We ran r²SCAN+rVV10 on C<sub>14</sub>H<sub>11</sub>Cl<sub>3</sub>N<sub>4</sub>O<sub>2</sub> (P-1) and found that its electrons per atom (filled shells, N 2p) is 3.3, its band centre from the valence band top (filled shells, N 2p) is -5.30 eV, its electrons per atom (filled shells, Cl 3p) is 5.0 and its band centre from the valence band top (filled shells, Cl 3p) is -3.64 eV.
We ran PBEsol+DMFT at 600 K with a fixed double counting on Rb<sub>2</sub>Na<sub>2</sub>InTi<sub>4</sub>SbTe<sub>8</sub> (Cm) (double counting: fixed, kelvin: 600) and found that its magnetic ions' share of the states at the poorer edge of the gap by DMFT, taken as 0 if there is no gap or a wide band sets it is 0.00 %.
We ran r2SCAN meta-GGA on Cr<sub>4</sub>Mn<sub>2</sub>Ga<sub>3</sub>C<sub>3</sub> (chromium manganese gallium carbide) (C2/c) and found that its plasma frequency is 1.59 eV, its rms Fermi velocity is 1.88 ×10⁵ m/s, its resistivity times mean free path is 41.4 ×10⁻¹⁶ Ω m², its lowest plasma frequency is 0.67 eV, its highest plasma frequency is 1.92 eV and its resistivity times mean free path along best axis is 29.6 ×10⁻¹⁶ Ω m².
We ran r2SCAN meta-GGA on Ba<sub>3</sub>CoN<sub>2</sub>F (P4/mmm) and found that its net magnetic moment is 0.0 μB/atom.
When the (11-20) anti-CdCl2-type diyttrium carbide surface (thickness t = 5.3 Å) is calculated with SG4 (remark: doubtful: it includes the strain energy of another functional's geometry), the surface energy is 1.5 J/m2.
We ran r2SCAN meta-GGA on Ca<sub>3</sub>CuIrO<sub>6</sub> (calcium copper iridium oxide) (C2/c) (evaluated at temperature T = 600 K) and found that its frequency below which heat is carried (50%) is 61 cm-1 and its frequency below which heat is carried (90%) is 275 cm-1.
We ran r2SCAN meta-GGA on the Mg-In-Sn compound Mg<sub>3</sub>InSn<sub>4</sub> (P4/mmm) and found that its resistivity times mean free path along worst axis is 12.6 ×10⁻¹⁶ Ω m².
We ran HSE06 hybrid DFT on Tl<sub>2</sub>CdSiS<sub>4</sub> (I-42m) and found that its calculated band gap is 1.6 eV.